Calculated properties

compound & theory & remark & n-type Schottky barrier height [eV] & p-type Schottky barrier height [eV] \\
\hline
VNi2Ga contact on Si(110) & r²SCAN with HSE06 band edges & this method failed its lab check & 0.50 & 0.62 \\
V2O5(001) with a Re(0001) overlayer & r²SCAN+rVV10 with HSE06 band edges & this method failed a lab check: a barrier's change between two metals on one substrate & 0.29 & 2.54 \\
Ni3Ge on ZnS(110) & r²SCAN with HSE06 band edges & this method failed its lab check & 1.35 & 2.00 \\